Computed values

According to r²SCAN, sodium aluminum molybdate in C2/c (remark: without LO-TO splitting) has a highest optical phonon frequency at Γ of 990 1/cm.